Within r²SCAN, Ti₂Pd₅Cu in I4/mmm is found to have a net moment of 0.0 μB per atom.

SrAmTiO4 in I4mm was studied in r2SCAN+U, where its net moment equals 0.0 μB per atom.

Within HSE06 + SOC, electrons in the conduction band of MgCdSeS in R3m is found to have a highest power factor over relaxation time (300 K) of 1.7 ×10¹⁰ W/(m K² s), a highest power factor over relaxation time (600 K) of 4.8 ×10¹⁰ W/(m K² s) and a highest power factor over relaxation time (900 K) of 8.6 ×10¹⁰ W/(m K² s).

A missing Pb atom in lead tellurite in P4₁ was studied in HSE06 (remark: further charges may be stable), where its transition level above valence band (+3/+2) equals 0.28 eV, its transition level below conduction band (+3/+2) equals 3.54 eV, its transition level above valence band (+2/-2) equals 1.22 eV and its transition level below conduction band (+2/-2) equals 2.60 eV.

Within r²SCAN, SrAgRhF₆ in P312 is found to have a mean electronic permittivity of 2.54.

Within PET-OMat-S (machine-learned potential), Ba₃BSbO₃ in P6₃/mmc is found to have a shear modulus (Hill average) of 23.40 GPa, a Young's modulus (Hill average) of 58.50 GPa, an elastic constant C11 of 89.25 GPa, an elastic constant C12 of 33.35 GPa, an elastic constant C13 of 20.91 GPa and an elastic constant C33 of 46.14 GPa.

C12H14Cl2N2 in Pnnm was studied in r2SCAN + SOC, where its valence spin splitting equals 0.00 meV, its valence spin splitting coefficient α equals 0.00 eV Å, its conduction spin splitting equals 0.00 meV and its conduction spin splitting coefficient α equals 0.00 eV Å.

Ba₂MgP₂ in Cmc2₁ was studied in GW (G₀W₀@r2SCAN), where its theoretical least direct gap equals 2.00 eV, its quasiparticle weight at valence top equals 0.75, its quasiparticle weight at conduction bottom equals 0.78, its theoretical band gap with spin-orbit coupling equals 1.78 eV and its theoretical least direct gap with spin-orbit coupling equals 1.99 eV.

beryllium diphosphide in P2₁/c was studied in HSE06 + SOC, where its undoped conductivity over relaxation time (best conducting, 900 K) equals 0.00058 ×10¹⁸ per Ω m s, its undoped conductivity over relaxation time (second, 900 K) equals 0.00014 ×10¹⁸ per Ω m s and its undoped conductivity over relaxation time (third, 900 K) equals 5.3e-05 ×10¹⁸ per Ω m s.

NiNb₇S₁₆ in P2/m was studied in r2SCAN+rVV10, where its energy of formation equals -1.1 eV per atom.

Within HSE06, KBiMnBr₆ in P3̄1c is found to have a sizes of the largest moments within atomic spheres (Mn) of 4.57 μB.

Within r²SCAN, AgRu(SO4)2 in C2/m (at 300 K) is found to have a median speed (heat carriers) of 2.2 km/s.

Within r2SCAN+rVV10, CeHBrCl in P6₃mc is found to have a net moment of 0.0 μB per atom.

SrMg₄ZnIn₂ in R3̄m was studied in r²SCAN, where its resistivity times mean free path along worst axis equals 38.1 ×10⁻¹⁶ Ω m².

Zr(0001) on YOF(0001) (rhombohedral oxyfluoride structure) was studied in r2SCAN+rVV10 (remark: this method failed a lab check: a work of adhesion's change between two substrates), where its work of separation equals 0.80 J/m², its work of adhesion (at most twice the metal's surface energy) equals 0.80 J/m² and its contact angle equals 126 degrees.

Within WC, SrRuFeO₆ in P3̄1c (-4.5% biaxial strain in the (0001) plane) (remark: doubtful) is found to have a largest spin moment on one atom of 1.835 μB.

BaFe(CO3)2 in P-1 was studied in r2SCAN+U, where its shear modulus equals 24.6 GPa, its Young's modulus equals 66.4 GPa, its Poisson ratio equals 0.35, its density equals 4.12 g/cm³, its hydrostatic bulk modulus equals 63.7 GPa and its universal anisotropy index equals 3.6.

the LaCd (100)/Sb₂Se₃ (100) interface was studied in r2SCAN+rVV10 (remark: this method failed a lab check: work of separation), where its work of separation equals 3.06 J/m².

Within r2SCAN+rVV10 shifted to the HSE06 gap, As2S3 in C2/m is found to have a theoretical onset above band gap of 0.20 eV, an onset of direct absorption at 10 per μm of 2.06 eV, a direct absorption at 589 nm of 11 per μm and an efficiency of an ideal solar cell 0.5 μm thick by direct absorption of 25.8 %.

A15 Ta3Au in Pm-3n was studied in r²SCAN, where its permittivity at 633 nm (ε1) equals -1.2 and its permittivity at 633 nm (ε2) equals 31.

Cr₃B₂ in P4/mbm was studied in r²SCAN, where its log moment slope with log volume equals 10.0 and its hydrostatic bulk modulus equals 246 GPa.

Within r²SCAN, Ba₃Mg₄Zn₄ in Immm is found to have an energy of formation of -0.1 eV per atom.

The 99Ru nuclear gamma resonance (NGR) spectrum of NiRu₄Al₅ in P4/mmm was studied in r²SCAN, where its mean isomer shift against Ru metal equals -0.38 mm/s.

Within r2SCAN with HSE06 band edges, Sn at the In position in AuInS in P2₁/c (in the growth that favours it most) is found to have a formation energy with Fermi level at valence band top (charge +1) of -0.67 eV and a formation energy with Fermi level at valence band top (charge 0) of 0.70 eV.

Within r²SCAN, SrInSn4 in F-43m is found to have a states at Fermi level with spin-orbit coupling of 0.52 per eV per atom.

MgZn₄O₅ in Cmc2₁ was studied in r²SCAN, where its density equals 5.14 g/cm³, its energy above competing phases equals 20 meV/atom and its cohesive energy equals 4.06 eV/atom.

Li5TlO4 in P42/nmc was studied in r²SCAN, where its theoretical band gap equals 2.2 eV.

Interstitial Sc in LiScO2 in I41/amd (in the growth that favours it most) was studied in r2SCAN with HSE06 band edges (remark: further charges may be stable), where its formation energy with Fermi level at valence band top (charge +3) equals -11.55 eV, its formation energy with Fermi level at valence band top (charge +2) equals -6.90 eV and its formation energy with Fermi level at valence band top (charge +1) equals -1.85 eV.

Within r2SCAN+rVV10, NaAg₃Cl₄ in I4̄2m is found to have an electrons per atom (filled shells, Ag 4d) of 9.9, a band centre from the valence band top (filled shells, Ag 4d) of -2.21 eV, an electrons per atom (filled shells, Cl 3p) of 5.6 and a band centre from the valence band top (filled shells, Cl 3p) of -3.12 eV.

Within PBEsol, a (100)-oriented film of Sc₂Ni₆Si (about 8 Å thick (on the ordered crystal's own axes), with Co for the outermost Ni) is found to have a net moment of 0.3 μB per atom.

Cd₂Sn₂AsP₃ in C2 was studied in r²SCAN, where its volume equals 26 Å³ per atom.

VCu₈ in I4/mmm (+3% uniaxial strain along [001]) was studied in HSE06 (remark: not the ground state), where its theoretical band gap equals 0.0 eV.